Simulation summary

r²SCAN run on PbAs₂O₄ (lead arsenite) (P2₁/c) finished: compression modulus = 16 GPa
GFN1-xTB (tight binding) run on MoCo3Si4 (R3) finished: elastic stiffness constant C44 = 22.95 GPa, VRH Poisson's ratio = 0.425, polycrystalline P-wave velocity = 5.287 km s⁻¹, transverse wave speed cT in a polycrystalline solid = 1.905 km s⁻¹, elastic Debye temperature θD = 273.7 K
r²SCAN run on Mn4Ni15In (P4/mmm) finished: Vzz(In) = 1.08 ×10²¹ V/m², electric field gradient asymmetry η at the indium nucleus = 0.00, In quadrupolar coupling constant CQ (absolute value) = 20.1 MHz, highest In NQR frequency = 3.35 MHz
r²SCAN + SOC run on Mg2Pt3O8 (C2/m), holes finished: peak relaxation-time-normalized power factor at 300 K = 11 ×10¹⁰ W/(m K² s), peak relaxation-time-normalized power factor at 600 K = 20 ×10¹⁰ W/(m K² s), peak relaxation-time-normalized power factor at 900 K = 25 ×10¹⁰ W/(m K² s)